Calculated properties

When Tm6ReO12 (R-3) is calculated with DFT-HSE06 (remark: 4f levels left out), the calculated min. direct gap is 1.63 eV. We ran r2SCAN + spin-orbit coupling on BaSO4 (Pnma, no. 62) and found that its VB spin splitting is 0.00 meV, its linear-in-k valence-band spin-splitting parameter is 0.00 eV Å, its conduction-band spin splitting is 0.00 meV and its spin-splitting coefficient αCB is 0.00 eV Å. Measurements on AlF3 (R-3c) find a cohesive energy of 2067.5 kJ/mol, or 5.3571 eV per atom (298.15 K, enthalpy of atomisation at 298 K). Measurements on AlF3 (trigonal, R-3c) find a density of 3.1 g/cm³. When AlF3 (Cmcm, no. 63) is calculated with DFT-r2SCAN, the E_hull is 8 meV/atom, the cohesive energy of the solid is 5.42 eV atom⁻¹ and the ρ is 2.86 g cm⁻³. We ran DFT-PBEsol on ordered Hg0.25Mg0.75S0.5Te0.5 (P3m1, no. 156) and found that its volume per atom is 28 Å³ per atom. When Zr10MnSb5 (I422) is calculated with DFT-r2SCAN, the D(EF) is 0.68 per eV per atom. We ran r2SCAN+U on Cs3Ag2PuCl9 (P-3m1, no. 164) and found that its main component Vzz of the EFG tensor at Ag is -1.34 ×10²¹ V/m² and its quadrupole asymmetry parameter for silver is 0.76. We ran DFT-HSE06 on WAl5 (P6322) and found that its volume per atom is 15 Å³ per atom. We ran DFT-HSE06 on Ra2PuN3 (Cmcm) and found that its calculated min. direct gap is 0.89 eV. We ran r2SCAN+rVV10 on BeGeSb2 (I-42d) and found that its axial thermal expansivity (1/a)(da/dT) at room temperature is 6.5 ppm/K, its thermal expansion coefficient along the b axis at room temperature is 6.5 ppm/K and its αc(300 K) is 6.5 ppm/K. We ran DFT-r2SCAN on HfTiZnIn (P4mm, no. 99) and found that its D(EF) is 0.49 per eV per atom. We ran DFT-r2SCAN on BaBPO5 (P3221, no. 154) and found that its G-modulus is 47 GPa and its E is 119 GPa. We ran PET-MAD-S 1.6 (machine-learned potential) on Rb2NaZnF6 (I4/mmm, no. 139) (on the lattice of K2NaZnF6) and found that its compression modulus is 62 GPa.